Calculated properties

crystal; space group; method; result
Ti3ZrN2; Amm2; DFT-PBEsol; "longitudinal sound velocity v_l (polycrystalline) 8.074 km s⁻¹; shear sound speed (polycrystalline) 4.593 km s⁻¹; elastic Debye temperature θ_D 647.3 K"
Si: the Si(001) surface with 1 N, 2 O and 2 H added, structure 7cbcbe; -; DFT (r2SCAN); E_rel (start = 0) -1.05 eV